Calculations on RhZr$_6$Te$_2$ [P-62m, #189] with DFT-r2SCAN yield an absorption of a small sphere in water (400 to 700 nm) of 15 μm²/μm³ and an absorption of a small sphere in water (700 to 1350 nm) of 4.2 μm²/μm³. With DFT-HSE06, we obtain for AlInSeS$_2$ [Cmc2$_1$, #36] a calculated least direct gap of 2.73 eV. Calculations on HgCaRb$_2$F$_6$ [Fm-3m, #225] with DFT-PBEsol yield a density of 4.827 g/cm³, a mean distance to the nearest neighbour of 2.406 Å, a lattice constant a of 8.976 Å and a mean distance from the Ca site to its 6 nearest neighbours of 2.204 Å. With r²SCAN and HSE06, we obtain for GaCu$_2$LaSr$_2$O$_7$ [Ima2, #46] (remark: signs depend on the cell's orientation) a piezoelectric stress coefficient (e15) of 0.20 C/m², a piezoelectric stress coefficient (e24) of 0.04 C/m², a piezoelectric stress coefficient (e31) of 0.37 C/m², a piezoelectric stress coefficient (e32) of 0.00 C/m² and a piezoelectric stress coefficient (e33) of -0.67 C/m². Calculations on AlAs$_{0.4375}$Sb$_{0.5625}$/Hg$_{0.5}$Zn$_{0.5}$Se, (110) orientation, at the in-plane lattice constant of InP$_{0.9375}$Sb$_{0.0625}$ with HSE06+SOC yield a hole barrier from the first layer into the second of 0.622 eV, a calculated first layer's gap of 1.488 eV and a calculated second layer's gap of 0.827 eV. With r²SCAN with HSE06 band edges, we obtain for Mn on Ga's site in Lu3Ga5O12 [Ia-3d] (site 24d at 0.38 0 0.25) a unpaired electrons (charge +3) of 1, a unpaired electrons (charge +2) of 2, a unpaired electrons (charge +1) of 3, a unpaired electrons (charge 0) of 4 and a unpaired electrons (charge -1) of 5. Calculations on Pa$_2$BaK$_2$O$_7$ [I4/mmm, #139] with DFT-r2SCAN yield an electron mass (in the ab plane) of 11 m_e. Calculations on the (010) surface plane of CuNi$_2$Ti [Pmmn, #59] (terminated by a half-occupied layer of Ni over TiCu) with DFT-r2SCAN yield a work function of 4.27 eV. With DFT-r2SCAN, we obtain for NpIr3B2 [P6/mmm] a nearest neighbours (Ir–B) of 2.21 Å and a nearest neighbours (Np–Np) of 3.04 Å. With rVV10, we obtain for Be4TeS3 [Pm] a hole mass (harmonic mean over directions) of 0.375 m_e, a shear modulus (Hill average) of 19.68 GPa, a Young's modulus (Hill average) of 49.82 GPa, a highest zone-centre vibration of the computed cell of 616.1 cm⁻¹, an energy of mixing from BeTe and BeS in the R-3m structure of 48.99 meV/atom and a Poisson's ratio (Hill average) of 0.266. With DFT-r2SCAN, we obtain for FeLu$_6$Sb$_2$ [P-62m, #189] a magnetisation of 0.046 T and a spin polarisation at Fermi level of 58 %. With r²SCAN+rVV10, we obtain for the (20-1) surface plane of Ag$_3$CsSe$_2$ [C2/m, #12] (terminated by Ag over AgSe) a surface energy of 0.48 J/m2. With DFT-r2SCAN, we obtain for BaAlO$_4$B [P2$_1$/c, #14] a volume of 12.9 Å³/atom. Calculations on CuRh$_2$Ta [Pmmm, #47] with DFT-r2SCAN yield a formation energy of -0.46 eV/atom. Calculations on MgIn8Ga2 [Cmmm] with DFT-r2SCAN yield a quadrupole coupling size (Ga) of 5.04 MHz and a highest NQR line (Ga) of 2.54 MHz. Calculations on In$_2$BaSe$_4$ [Cccm, #66] with r²SCAN+rVV10 yield an elastic constant (C44) of 15.1 GPa, an elastic constant (C55) of 12.4 GPa and an elastic constant (C66) of 18.5 GPa. With DFT-r2SCAN, we obtain for WNb$_2$Ta [P2/m, #10] an elastic constant (C11) of 256 GPa, an elastic constant (C12) of 186 GPa, an elastic constant (C13) of 190 GPa, an elastic constant (C22) of 275 GPa, an elastic constant (C23) of 176 GPa and an elastic constant (C33) of 285 GPa. With r²SCAN+rVV10, we obtain for GdNbO$_4$(22-1) (C2/c) with a La(0001) (P6$_3$/mmc) overlayer (remark: this method failed a lab check: work of separation) a work of separation of 1.93 J/m². Calculations on the (110) surface plane of fergusonite NbLaO$_4$ (4.9 Å film) with DFT-r2SCAN yield a surface ionization energy of 7.17 eV. With r²SCAN+rVV10, we obtain for a-Al$_{0.64}$Si$_{0.26}$Sr$_{0.1}$O$_{1.58}$ (remark: a learned potential made the glass) a density of 3.005 g/cm³, a Young's modulus of 105.141 GPa, a mean coordination of the cations of 4.584, a mean bond length of 1.886 Å and a formation energy of -3.170 eV/atom. With DFT-r2SCAN, we obtain for In$_3$NiY$_3$Ge$_2$ [P-62m, #189] a states at the Fermi level of 0.49 per eV per atom. With DFT-r2SCAN, we obtain for SrBaSiO$_4$ [P2$_1$2$_1$2$_1$, #19] an elastic constant (C44) of 43.3 GPa, an elastic constant (C55) of 48.5 GPa and an elastic constant (C66) of 44.1 GPa. With DFT-HSE06, we obtain for NaNiIO6 [P312] a calculated band gap of 3.19 eV. Calculations on the (011) surface plane of Ga$_9$Zn$_2$La$_3$ [Immm, #71] with DFT-r2SCAN yield a surface energy of 0.94 J/m2. With DFT-r2SCAN, we obtain for a random alloy of Ti2.2Mn0.8AlC [Pm-3m] a mixing energy of 11.7 meV/atom, an interaction parameter of 0.100 eV per shared site, a net spin moment of 0.00 μB/atom, a density of 4.45 g/cm³ and a volume above Vegard's law of 1.1 %. Calculations on AlGaPtRu [Pmmm, #47] with DFT-r2SCAN yield an absorption of a small sphere in water (400 to 700 nm) of 14 μm²/μm³ and an absorption of a small sphere in water (700 to 1350 nm) of 6.5 μm²/μm³. Calculations on CuGaC4PN3 [R3m] with DFT-PBEsol yield a formation energy of 0.54 eV/atom. With r²SCAN+rVV10, we obtain for the 119Sn Mössbauer parameters of SnCdTl$_2$Br$_6$ [R3, #146] an isomer shift against CaSnO3 or SnO2 (Sn) of 4.17 mm/s, a quadrupole splitting (Sn) of -0.12 mm/s, a field gradient Vzz (Sn) of 1.40 ×10²¹ V/m² and a field gradient's asymmetry (Sn) of 0.00. Calculations on amorphous Al60Si25Sc15 oxynitride with 50% N with r²SCAN+rVV10 (remark: a learned potential made the glass) yield a density of 3.18 g/cm³. Calculations on BiAsSe$_3$ [P2$_1$/m, #11] with r²SCAN+rVV10 yield an electrons per atom (filled shells, Se 4p) of 4.4 and a band centre from the valence band top (filled shells, Se 4p) of -2.54 eV. Calculations on In$_6$Pd$_6$La [Immm, #71] with DFT-r2SCAN yield a mean Bader basin volume (La) of 22.2 Å³, a mean Bader basin volume (Pd) of 18.9 Å³ and a mean Bader basin volume (In) of 19.4 Å³. With DFT-r2SCAN, we obtain for Sc2In2N [R-3m] a calculated band gap of 0.00 eV.